Calculated properties

Within GGA-PBEsol, ZnSc2SeTe3 [P1] is found to have a lowest optical-branch frequency at the BZ center (negative for an imaginary mode) of 38.22 cm^-1, a relative permittivity εr (electronic contribution, averaged over directions) of 8.106 and a mean long-wavelength refractive index of 2.847.
BaNi3 [R-3m] (+2% uniaxial strain along [0001], other dimensions held) was studied in GGA-PBEsol, where its lowest optical-branch frequency at the BZ center (negative for an imaginary mode) equals 46.47 cm^-1.